Calculations on InAuTb (#186) with DFT-r2SCAN yield a volume of the unit cell of 139.4 Å³ and a number of atoms in the cell of 6.

With DFT-r2SCAN, we obtain for Si7B6O23 (#46) a volume of the unit cell of 3436 Å³, a number of formula units Z of 4 and a volume per atom of 23.86 Å³.

Calculations on HgKNO3Cl2 (#194) with DFT-r2SCAN yield a volume of the unit cell (16 atoms) of 318.5 Å³.

Calculations on CdSc2Mg (#123) with LAK yield a volume of the unit cell of 92.97 Å³, a number of formula units Z of 1 and a volume per atom of 23.24 Å³.

With DFT-PBEsol, we obtain for Pb2CGe (#156) a volume of the unit cell of 196.4 Å³, a number of formula units Z of 2 and a volume per atom of 24.55 Å³.

Calculations on BiCa8PTe4Br2 (#21) with PET-OMat-S (machine-learned potential) yield a volume of the unit cell of 999.6 Å³ and a number of atoms in the cell of 32.

With DFT-r2SCAN, we obtain for Ir4Os2Hf2B (#123) a volume of the unit cell (18 atoms) of 260.5 Å³.

With PET-OMAD-S+D3(BJ) (machine-learned potential), we obtain for C6H16O14 (P-1) a volume of the unit cell of 249.2 Å³ and a number of formula units Z of 1.

Calculations on Mg6ZnIn2 (P-62m) with DFT-r2SCAN yield a volume of the unit cell (Z = 1) of 193.0 Å³.

Calculations on CaBaOTe (#186) with DFT-PBEsol yield a volume of the unit cell (Z = 2) of 238.4 Å³ and a volume per atom of 29.80 Å³.

Calculations on ThCs2Br5I (#107) with MACE-MPA-0 (machine-learned potential) yield a volume of the unit cell (Z = 2) of 809.7 Å³ and a volume per atom of 44.99 Å³.

With DFT-r2SCAN, we obtain for Cu3ZnAu12 (#229) a volume of the unit cell (Z = 2) of 520.5 Å³.